{"compound": "ScSe₂Tl", "space_group": "R-3m, #166", "method": "hybrid DFT (HSE06)", "HSE06 hole complexity factor": 1.3, "minimum effective mass of holes over all directions at the HSE06 level [m₀]": 0.12, "m_h* in the heaviest direction (HSE06) [m₀]": 0.45, "smallest HSE06 direct gap between the top two valence bands near the band edge [eV]": 0.99, "assured HSE06 complexity factor for holes": 1.3, "assured hole DOS mass m_dh calculated with the HSE06 hybrid functional [m₀]": 0.28}